Simulation summary

Compound & Symmetry & Method & Result & lab value \\
\hline
tetragonal Pd$_{3}$Cu$_{2}$Ag & P4/mmm, No. 123 & r2SCAN meta-GGA & energy above hull (E$_{hull}$) 14 meV atom⁻¹; cohesive energy 3.92 eV per atom; electronic DOS g(E$_{F}$) 0.47 per eV per atom; unrenormalized Sommerfeld coefficient γ$_{0}$ 6.72 mJ/(mol K²); ρ 10.82 g/cm^3 & - \\
cubic Pd$_{4}$Al & P2$_{1}$3, No. 198 & r2SCAN meta-GGA & energy above hull (E$_{hull}$) 18 meV atom⁻¹; cohesive energy 4.52 eV per atom; electronic DOS g(E$_{F}$) 0.40 per eV per atom; unrenormalized Sommerfeld coefficient γ$_{0}$ 4.75 mJ/(mol K²); ρ 10.22 g/cm^3 & - \\
cubic gallium(III) arsenide (GaAs) & - & DFT (PBEsol) & α$_{V}$/3 (300 K) 6.073 ppm/°C; average Grüneisen parameter at room temperature 0.744; C$_{P}$(T = 300 K) 46.70 J/(mol K); 298.15 K entropy 66.22 J/(mol K) & linear thermal expansion coefficient = 5.9 10⁻⁶/K (zincblende, 300 K), Grüneisen parameter = 0.72 (298 K), heat capacity = 50.6 J/(mol K) (zincblende, 300 K), standard entropy = 15.34 cal/(mol K) (single crystal, 298 K) \\
monoclinic ZnAs$_{2}$ (zinc diarsenide) & P2$_{1}$/c, No. 14 & r2SCAN meta-GGA & constant-volume heat capacity (Cv, 50 K) 21.6 J/(mol K); constant-volume heat capacity (Cv, 100 K) 46.2 J/(mol K); constant-volume heat capacity (Cv, 200 K) 64.8 J/(mol K); constant-volume heat capacity (Cv, 298 K) 70.2 J/(mol K); constant-volume heat capacity (Cv, 600 K) 73.5 J/(mol K); constant-volume heat capacity (Cv, 1000 K) 74.4 J/(mol K) & - \\
orthorhombic CaAuCd & Pnma, No. 62 & r2SCAN meta-GGA & energy above hull (E$_{hull}$) 0.0 meV atom⁻¹; cohesive energy 2.87 eV per atom; electronic DOS g(E$_{F}$) 0.42 per eV per atom; unrenormalized Sommerfeld coefficient γ$_{0}$ 2.94 mJ/(mol K²); ρ 8.22 g/cm^3; spin-orbit-corrected formation energy per atom -0.681 eV per atom & - \\
hexagonal Sc$_{3}$Ga & P6$_{3}$/mmc, No. 194 & r2SCAN meta-GGA & energy above hull (E$_{hull}$) 27 meV atom⁻¹; cohesive energy 4.11 eV per atom; electronic DOS g(E$_{F}$) 0.72 per eV per atom; unrenormalized Sommerfeld coefficient γ$_{0}$ 6.80 mJ/(mol K²); ρ 4.03 g/cm^3 & - \\
tetragonal Ti$_{4}$Ni$_{15}$Cu & P4/mmm, No. 123 & r2SCAN meta-GGA & energy above hull (E$_{hull}$) 19 meV atom⁻¹; cohesive energy 4.97 eV per atom; electronic DOS g(E$_{F}$) 0.34 per eV per atom; unrenormalized Sommerfeld coefficient γ$_{0}$ 16.2 mJ/(mol K²); ρ 8.38 g/cm^3 & - \\
monoclinic Nb$_{3}$MoSe$_{8}$ & Pm, No. 6 & r2SCAN+rVV10 & energy above hull (E$_{hull}$) 12 meV atom⁻¹; cohesive energy 4.93 eV per atom; electronic DOS g(E$_{F}$) 0.14 per eV per atom; unrenormalized Sommerfeld coefficient γ$_{0}$ 3.8 mJ/(mol K²); ρ 6.37 g/cm^3 & - \\